First-principles data

crystal; symmetry; system; theory; remark; result
bixbyite In2O3; Ia-3; -; HSE06 hybrid DFT; -; net magnetic moment μ 0.00 Bohr magnetons per atom
BiLa4NTe; Cmcm; -; r2SCAN+rVV10; -; volume per atom 29.4 Å3/atom
Ta2W5; R-3m; -; EAM (force field); without LO-TO splitting; ω_max(Γ) 193 cm⁻¹
RbMgTiBr6; C2/c; -; r2SCAN+U+rVV10 shifted to the HSE06 gap; -; "theoretical absorption onset energy minus bandgap 1.15 eV; direct absorption edge (α = 10 μm⁻¹) 3.99 eV; direct absorption coefficient at 589 nm 0.00 per μm; ideal PCE at 0.5 μm absorber thickness (direct transitions only) 2.1 %"
Ca3Ga4Mg2; C2/m; -; r2SCAN meta-GGA; -; "ratio of absorption cross-section to particle volume for a small sphere suspended in water at wavelengths of 400 to 700 nm 20 μm²/μm³; ratio of absorption cross-section to particle volume for a small sphere suspended in water at wavelengths of 700 to 1350 nm 5.9 μm²/μm³"
YCr6Ge6; Amm2; neutral Cr vacancy, site 4c at 0.25 0 0.48, Cr-rich; r2SCAN meta-GGA; -; formation enthalpy 0.59 eV
BiMoTi4 (010) surface; C2/m; thickness t = 5.1 Å; DFT-LDA; -; D(E) averaged from about 0.2 eV below to about 0.2 eV above EF 1.301 states/eV per atom
Ca3N6PuU2; C2/m; -; HSE06 hybrid DFT; -; theoretical E_gap 0.00 eV
FeB-type HfSi; -; Au at infinite dilution; r2SCAN meta-GGA; -; "solution energy of Au on the Si site 0.02 eV; Si-site substitutional solution enthalpy of Au at solute saturation 0.52 eV; change in supercell volume on replacing one silicon atom with gold 8.5 Å3; binding energy E_bind of the Au–vacancy pair (Au on the Si sublattice) -0.26 eV"
CdF6NaRb2; Fm-3m; -; HSE06 hybrid DFT; -; theoretical Eg^dir 0.29 eV
Ba2I2O; Ibam; positive charge carriers (holes); HSE06 + SOC; -; "S at carrier concentration 1e+18 cm⁻³ and T = 600 K 641 μV K⁻¹; S at carrier concentration 1e+19 cm⁻³ and T = 600 K 444 μV K⁻¹; S at carrier concentration 1e+20 cm⁻³ and T = 600 K 259 μV K⁻¹; S at carrier concentration 1e+21 cm⁻³ and T = 600 K 118 μV K⁻¹"
Ga5O14TiY3; P321; free carriers (electrons); r2SCAN + SOC; -; "S at carrier concentration 1e+18 cm⁻³ and T = 600 K -722 μV K⁻¹; S at carrier concentration 1e+19 cm⁻³ and T = 600 K -523 μV K⁻¹; S at carrier concentration 1e+20 cm⁻³ and T = 600 K -324 μV K⁻¹; S at carrier concentration 1e+21 cm⁻³ and T = 600 K -116 μV K⁻¹"
zincblende InP; -; vacancy-assisted diffusion of substitutional Hf on In sites, q=-2; HSE06 hybrid DFT; -; "3D migration energy barrier Em 1.67 eV; maximum saddle-point energy of jumps in which the solute moves 1.08 eV"
Ga3HfPd4; R-3m; -; DFT (PBEsol); -; theoretical E_gap 0.00 eV
Sc2Cu6Ge; C2/m; at 6 GPa; DFT (PBEsol); -; volume per atom 13.6 Å3/atom
Ca2Y6SbSe7; P63/mmc; -; r2SCAN meta-GGA; -; "second-highest principal plasma energy divided by the highest 1; flat-surface absorptance averaged over the solar spectrum 54 %; luminous transmittance in daylight (200 nm film) 1 %; quasi-static Q_LSPR (−ε1/ε2) at 555 nm 0.00; reflectance R at λ = 555 nm 16 %; ΔR between polarizations at 555 nm 10 points"
CoGeNaO4; P2/m; -; r2SCAN meta-GGA; -; volume per atom 11.0 Å3/atom
CrO(OH); R3m; -; r2SCAN+U+rVV10 and HSE06; -; "strongest IR peak position 1973 cm⁻¹; IR intensity of the most intense mode 7093 km/mol; total integrated IR intensity 9392 km/mol; max. polar LO freq. 2645 cm⁻¹"
Ba4OSn2; P21/m; positive charge carriers (holes); r2SCAN + SOC; The undoped crystal's own electrons and holes change the coefficient by 10 μV/K or more up to 10²⁰ per cm³ at 300 K, up to 10²⁰ at 600 K and up to 10²⁰ at 900 K, and the second set's often at heavier doping and lower temperature too. Those values, of which some even have their sign reversed, hang on the overlap, and on giving electrons and holes the same relaxation time. r2SCAN can close a real gap. HSE06 gives these bands no gap; "S at carrier concentration 1e+18 cm⁻³ and T = 900 K -22 μV K⁻¹; S at carrier concentration 1e+19 cm⁻³ and T = 900 K -20 μV K⁻¹; S at carrier concentration 1e+20 cm⁻³ and T = 900 K -2 μV K⁻¹; S at carrier concentration 1e+21 cm⁻³ and T = 900 K 33 μV K⁻¹"
ordered AlSb0.5P0.5; I-42d; -; r2SCAN+rVV10; -; "Al RMS displacement per axis at 0 K 0.053 Å; Sb RMS displacement per axis at 0 K 0.038 Å; P RMS displacement per axis at 0 K 0.049 Å"
n = 3 Ruddlesden–Popper O10Sr4Ti3; -; -; r2SCAN meta-GGA; -; "largest phonon frequency in the Brillouin zone 831 cm⁻¹; maximum ωLO(Γ) 751 cm⁻¹; DOS-weighted average phonon frequency ωav 311 cm⁻¹; Debye temperature from the mean phonon frequency 596 K; largest phonon DOS gap 42 cm⁻¹; ZPVE 57.8 meV per atom"
NaW2O5(AsO4); P212121; As on W's site, site 4a at 0.11 0.11 0.65; r2SCAN with HSE06 band edges; further charges may be stable; "number of unpaired spins in charge state +2 1; number of unpaired spins in charge state 0 1; number of unpaired spins in charge state -1 0.00"
Ti6RhCu; I4/mmm; -; r2SCAN meta-GGA; -; D(E) averaged from about 0.2 eV below to about 0.2 eV above EF 0.916 states/eV per atom
Rb4Ag2BiSb; Amm2; -; r2SCAN + SOC; -; "spin splitting ΔEVB 110 meV; spin-splitting parameter α of the valence band 0.74 eV Å; magnitude of the conduction-band spin splitting 7 meV; conduction-band spin-splitting coefficient α 0.29 eV Å"